Simulation summary

Q: What does r2SCAN+rVV10 with independent particles and HSE06's gap, where absorption reaches 1 per μm give for Ca3AlSb3 (Cmce) (gap: HSE06, wavelength: 589, thickness: 500) (remark: 0.61 eV above the gap)?
A: The photon energy at which the absorption coefficient reaches 1 μm⁻¹ is 1.55 eV.